r²SCAN run on Sc2NiAl2Si4 [I4/mmm] finished: volume of the unit cell (Z = 2) = 294.5 Å³, volume per atom = 16.36 Å³
r²SCAN+U run on thortveitite-type Mn₂V₂O₇ finished: unit cell volume = 279.6 Å³, number of formula units Z = 2
r²SCAN+U+rVV10 run on CsAg₂MnBr₈ [#2] finished: unit cell volume (12 atoms) = 354.6 Å³, volume per atom = 29.55 Å³
MACE-MPA-0 (machine-learned potential) run on Ta₆CuC₃S₆ [#12] finished: unit-cell volume (32 atoms) = 492.5 Å³
PBEsol run on antiperovskite Ca₃PbO finished: unit-cell volume (Z = 1) = 110.9 Å³, volume per atom = 22.17 Å³
LDA run on In2GaAlO6 [Cm] finished: cell volume = 225.6 Å³, number of atoms in the cell = 20
SCAN run on BaSrPtSi [#160] finished: volume of the conventional unit cell (hexagonal axes, Z = 3) = 408.8 Å³, volume per atom = 34.06 Å³
PBE+D3(BJ) run on Ga₂TeSe [#187] finished: volume of the unit cell = 218.3 Å³, number of formula units Z = 2, volume per atom = 27.29 Å³
r²SCAN run on MgHg₂S₃ [#8] finished: conventional cell volume = 596.3 Å³, number of formula units Z = 4
r²SCAN run on UO₂Cl₂ [#62] finished: unit cell volume = 431.2 Å³, number of atoms in the cell = 20
r²SCAN+rVV10 run on LaClAt₂ [#160] finished: unit-cell volume (hexagonal axes) = 473.3 Å³, number of atoms in the cell = 12
r²SCAN run on A-type Y2O3 [P-3m1] finished: unit-cell volume (5 atoms) = 67.65 Å³
optPBE-vdW run on MoWPt₆Cu₄ [#139] finished: unit-cell volume (24 atoms) = 350.7 Å³
HSE06 run on RuIrAu₂ [#119] finished: volume of the unit cell (8 atoms) = 122.6 Å³, volume per atom = 15.33 Å³
PBEsol run on BiSe₂ [#72] finished: volume of the conventional unit cell = 658.1 Å³, number of formula units Z = 8
SCAN+rVV10 run on Fr₂PdF₆ [#225] finished: unit-cell volume = 738.1 Å³, number of atoms in the cell = 36
r²SCANh run on Bi₂GeTe₄ [#166] finished: unit cell volume (hexagonal axes) = 694.9 Å³, number of formula units Z = 3, volume per atom = 33.09 Å³
rev-vdW-DF2 run on rutile SnO₂ [#136] finished: unit cell volume (Z = 2) = 74.16 Å³
GFN1-xTB (tight binding) run on AlB₃N₄ [#115] finished: cell volume (8 atoms) = 57.43 Å³
r²SCAN run on Ca₂PdSi [#38] finished: unit cell volume = 198.6 Å³, number of atoms in the cell = 8
SevenNet-0 (machine-learned potential) run on Ti2Ni [I4/mcm] finished: unit cell volume (12 atoms) = 178.6 Å³
SevenNet-l3i5 (machine-learned potential) run on Ba2TlO3F [P4/nmm] finished: unit cell volume = 268.1 Å³, number of formula units Z = 2
PBEsol run on K₄HgP₂ [#166] finished: unit-cell volume (hexagonal axes) = 732.9 Å³, number of formula units Z = 3
r²SCAN run on V₂C [#164] finished: unit cell volume (Z = 1) = 32.28 Å³